* InGaZnO4 in P2/m, Si on Ga's site next to interstitial H, an ordered alloy: DFT (r2SCAN) association energy (Si_Ga[+1] + H_i[+1] -> (Si_Ga–H_i)[+2], energy released on pairing) -0.17 eV
* wurtzite beryllia, F_O-B_Be: hybrid DFT (HSE06) (remark: B_Be–F_O(-4) can rearrange into a lower defect; B_Be–F_O(-4) may not be converged; B_Be–F_O can rearrange into a lower defect) association energy (B_Be[-3] + F_O[-1] -> (B_Be–F_O)[-4], energy released on pairing) 2.09 eV
* ZnO (zinc(II) oxide), v_O-Si_Zn: DFT (r2SCAN) (remark: Si_Zn–v_O(+4) may not be converged) association energy (Si_Zn[+2] + v_O[+2] -> (Si_Zn–v_O)[+4], energy released on pairing) -1.61 eV
* 4H-silicon carbide in P6_3mc, Ga_Si-Cl_C: DFT (r2SCAN) association energy (Cl_C[+3] + Ga_Si[-1] -> (Cl_C–Ga_Si)[+2], energy released on pairing) 2.07 eV, association energy (Cl_C[+2] + Ga_Si[-1] -> (Cl_C–Ga_Si)[+1], energy released on pairing) 1.68 eV, association energy (Cl_C[+1] + Ga_Si[-1] -> (Cl_C–Ga_Si)[0], energy released on pairing) 1.36 eV, association energy (Cl_C[0] + Ga_Si[-1] -> (Cl_C–Ga_Si)[-1], energy released on pairing) 0.89 eV, association energy (Cl_C[-1] + Ga_Si[-1] -> (Cl_C–Ga_Si)[-2], energy released on pairing) 0.59 eV
* α-quartz silicon dioxide, P_Si-F_O: DFT (r2SCAN) association energy (F_O[-1] + P_Si[+1] -> (F_O–P_Si)[0], energy released on pairing) 3.07 eV
* Ge (germanium), F_i-Al_Ge: hybrid DFT (HSE06) association energy (Al_Ge[-1] + F_i[+1] -> (Al_Ge–F_i)[0], energy released on pairing) 1.22 eV, association energy (Al_Ge[-1] + F_i[-1] -> (Al_Ge–F_i)[-2], energy released on pairing) 0.33 eV
* monoclinic ZrO2 in P21/c, Cl on O's site next to Hf on Zr's site: hybrid DFT (HSE06) (remark: Cl_O–Hf_Zr(+3) has rearranged away from the named sites; the host may rearrange around Cl_O–Hf_Zr(+3); the host may rearrange around Cl_O(+3)) association energy (Cl_O[+3] + Hf_Zr[0] -> (Cl_O–Hf_Zr)[+3], energy released on pairing) 0.01 eV
* 2H-molybdenum(IV) sulfide, H_i-Cl_S: hybrid DFT (HSE06) association energy (E_F at the VBM, energy released on pairing) -0.18 eV, association energy (E_F at midgap, energy released on pairing) 0.14 eV, association energy (E_F at the CBM, energy released on pairing) 0.55 eV, association energy (neutral pair from neutral constituents, energy released on pairing) 0.54 eV
* β-Ga2O3 in C2/m, Zn on Ga's site next to Zr on Ga's site: hybrid DFT (HSE06) association energy (Fermi level at the host's own trapped hole's level, energy released on pairing) -0.25 eV, association energy (E_F at midgap, energy released on pairing) 0.56 eV, association energy (E_F at the CBM, energy released on pairing) 0.56 eV, association energy (neutral pair from neutral constituents, energy released on pairing) 3.76 eV
* diamond cubic Si in Fd-3m, N on Si's site next to interstitial Ni: hybrid DFT (HSE06) association energy (N_Si[+1] + Ni_i[0] -> (N_Si–Ni_i)[+1], energy released on pairing) 0.33 eV
* HfZrO4 (HZO) in Pc, Y_Hf-Ga_Hf, long-range-ordered alloy: hybrid DFT (HSE06) (remark: the host may rearrange around Ga_Hf–Y_Hf(+2); the host may rearrange around Ga_Hf(+1); the host may rearrange around Y_Hf(+1)) association energy (Fermi level at the host's own trapped hole's level, energy released on pairing) 0.96 eV
* α-aluminium oxide, Ge_Al-Ge_Al: hybrid DFT (HSE06) association energy (E_F at the VBM, energy released on pairing) -0.42 eV, association energy (E_F at midgap, energy released on pairing) -0.42 eV, association energy (neutral pair from neutral constituents, energy released on pairing) 1.35 eV
* hexagonal lanthanum(III) oxide, v_La-Sr_La: PBE0 association energy (Sr_La[-1] + v_La[-3] -> (Sr_La–v_La)[-4], energy released on pairing) -0.32 eV
* baddeleyite-type hafnium dioxide, S_O-C_O: DFT (r2SCAN) (remark: a level of C_O–S_O may be missing) association energy (C_O[+2] + S_O[0] -> (C_O–S_O)[+2], energy released on pairing) 1.79 eV, association energy (C_O[+1] + S_O[0] -> (C_O–S_O)[+1], energy released on pairing) 2.09 eV, association energy (C_O[0] + S_O[0] -> (C_O–S_O)[0], energy released on pairing) 2.02 eV, association energy (C_O[-2] + S_O[0] -> (C_O–S_O)[-2], energy released on pairing) 0.23 eV
* GaSb (gallium antimonide), H_i-Ga_Sb: hybrid DFT (HSE06) (remark: Ga_Sb(0) may not be converged) association energy (E_F at the VBM, energy released on pairing) 1.10 eV, association energy (neutral pair from neutral constituents, energy released on pairing) 1.85 eV
* hexagonal germanium oxide, v_Ge-F_O: PBE0 (remark: F_O–v_Ge(-3) may not be converged; F_O–v_Ge can rearrange into a lower defect; v_Ge can rearrange into a lower defect) association energy (F_O[-1] + v_Ge[-2] -> (F_O–v_Ge)[-3], energy released on pairing) 3.81 eV
* zircon-type hafnium orthosilicate, F_O-B_Si: DFT (r2SCAN) association energy (B_Si[0] + F_O[+1] -> (B_Si–F_O)[+1], energy released on pairing) 1.03 eV, association energy (B_Si[-1] + F_O[+1] -> (B_Si–F_O)[0], energy released on pairing) 1.69 eV
* bixbyite indium sesquioxide, Mg_In-F_O: PBE0 association energy (F_O[+1] + Mg_In[0] -> (F_O–Mg_In)[+1], energy released on pairing) 0.28 eV, association energy (F_O[+1] + Mg_In[-1] -> (F_O–Mg_In)[0], energy released on pairing) 0.68 eV
* AlN (aluminum nitride), Sc_Al-Be_Al: DFT (r2SCAN) association energy (Be_Al[0] + Sc_Al[0] -> (Be_Al–Sc_Al)[0], energy released on pairing) 0.08 eV, association energy (Be_Al[-1] + Sc_Al[0] -> (Be_Al–Sc_Al)[-1], energy released on pairing) 0.10 eV
* C (carbon) in Fd-3m, Sn_C-Si_C: DFT (r2SCAN) association energy (Si_C[0] + Sn_C[0] -> (Si_C–Sn_C)[0], energy released on pairing) -3.50 eV
* rutile stannic oxide, Sb_Sn-Ga_Sn: hybrid DFT (HSE06) association energy (E_F at the VBM, energy released on pairing) -0.19 eV, association energy (E_F at midgap, energy released on pairing) 0.46 eV, association energy (E_F at the CBM, energy released on pairing) 0.46 eV, association energy (neutral pair from neutral constituents, energy released on pairing) 2.62 eV
* anatase (titania), Y_Ti-N_O: hybrid DFT (HSE06) (remark: N_O–Y_Ti(+6) may not be converged; the host may rearrange around N_O–Y_Ti(+6); the host may rearrange around N_O(+7); N_O(+7) may not be converged; the host may rearrange around Y_Ti(+1)) association energy (Fermi level at the host's own trapped hole's level, energy released on pairing) -0.88 eV
* InP (indium(III) phosphide), v_In-Be_In: hybrid DFT (HSE06) (remark: Be_In–v_In(0) can rearrange into a lower defect; the host may rearrange around Be_In–v_In(0); Be_In–v_In can rearrange into a lower defect; v_In can rearrange into a lower defect) association energy (E_F at midgap, energy released on pairing) 1.27 eV
* h-BN in P63/mmc, Be on B's site next to a vacancy of B: DFT (r2SCAN) (remark: Be_B–v_B can rearrange into a lower defect; v_B can rearrange into a lower defect) association energy (Be_B[-1] + v_B[0] -> (Be_B–v_B)[-1], energy released on pairing) 1.02 eV, association energy (Be_B[-1] + v_B[-1] -> (Be_B–v_B)[-2], energy released on pairing) -0.59 eV